Calculated properties

[r2SCAN+rVV10] AlCl3 (C2/m), (010) surface, ending in half a plane of Cl over Al: surface energy σ = 0.32 J/m^2